Within r2SCAN meta-GGA, LiOsBrF5 (P4/n, No. 85) is found to have a cell volume V of 270.9 Å³ and a number of formula units Z of 2.
Within DFT-LDA, AuCu2In (P4/mmm) is found to have a cell volume V of 58.05 Å³, a number of atoms in the cell of 4 and a volume per atom of 14.51 Å³.
TiCo (Pnma) was studied in BEEF-vdW, where its cell volume V equals 106.8 Å³, its number of formula units Z equals 4 and its volume per atom equals 13.35 Å³.
Within Stillinger-Weber (force field), Hg3SeTe2 (I-4m2, No. 119) is found to have a cell volume V of 381.3 Å³, a number of formula units Z of 2 and a volume per atom of 31.78 Å³.
Within DFT (PBE), SnHg2Zn2S5 (Imm2, No. 44) is found to have a cell volume V of 498.1 Å³ and a number of formula units Z of 2.
Within HSE06+D3, Cu2ClF3 (Cmc2_1, No. 36) is found to have a cell volume V (Z = 4) of 340.8 Å³.
Within DFT (PBEsol), K2CuAgHf2O6 (Amm2, No. 38) is found to have a cell volume V (Z = 2) of 381.0 Å³.
Within r²SCAN+rVV10, RhVS3 (P2_1/m, No. 11) is found to have a cell volume V (Z = 2) of 169.2 Å³ and a volume per atom of 16.92 Å³.
Within DFT-LDA, ScIn2GaO6 (R3, No. 146) is found to have a cell volume V (hexagonal axes) of 343.6 Å³ and a number of formula units Z of 3.
Within PBE0, ScAlN2 (R-3m, No. 166) is found to have a cell volume V (hexagonal axes) of 117.3 Å³ and a number of formula units Z of 3.
Within r2SCAN meta-GGA, half-Heusler TiNiSn (F-43m, No. 216) is found to have a cell volume V (12 atoms) of 205.9 Å³.
Ta8Co (I4/mmm, No. 139) was studied in r2SCAN meta-GGA, where its cell volume V (Z = 2) equals 310.3 Å³.
TiMoN2F4 (Amm2, No. 38) was studied in PBE+D3(BJ), where its cell volume V (Z = 2) equals 239.6 Å³.
MgCd2Ti3Ru3Ir3 (Imm2, No. 44) was studied in DFT (PBEsol), where its cell volume V (Z = 2) equals 356.3 Å³.
Within MACE-MPA-0 (machine-learned potential), TiNbSi4 (Amm2, No. 38) is found to have a cell volume V of 175.3 Å³ and a number of atoms in the cell of 12.
Within DFT (PBEsol), Ta2PtAl3 (R-3m, No. 166) is found to have a cell volume V (hexagonal axes) of 275.4 Å³ and a number of atoms in the cell of 18.
Within r2SCAN meta-GGA, V6RhPd (Pm-3) is found to have a cell volume V of 108.2 Å³, a number of atoms in the cell of 8 and a volume per atom of 13.53 Å³.
tarapacaite (K2CrO4) was studied in MS2, where its cell volume V (Z = 4) equals 467.0 Å³.
MgBeGe2P3Sb (P1, No. 1) was studied in DFT (PBEsol), where its cell volume V (Z = 1) equals 170.6 Å³.
Within PET-OMat-S+D3(BJ) (machine-learned potential), P2Se3 (R-3m, No. 166) is found to have a cell volume V (hexagonal axes) of 307.4 Å³ and a number of formula units Z of 3.
bcc Ar (Im-3m) was studied in HSE06+D3, where its cell volume V (2 atoms) equals 88.51 Å³ and its volume per atom equals 44.25 Å³.
Ba3SrSi2O8 (Amm2, No. 38) was studied in r2SCAN meta-GGA, where its cell volume V equals 379.5 Å³ and its number of formula units Z equals 2.
CsGeTaSe5 (P-1, No. 2) was studied in r²SCAN+rVV10, where its cell volume V (Z = 2) equals 462.7 Å³ and its volume per atom equals 28.92 Å³.
Within r2SCAN meta-GGA, Ga2O3 (Cc, No. 9) is found to have a cell volume V of 270.0 Å³ and a number of atoms in the cell of 20.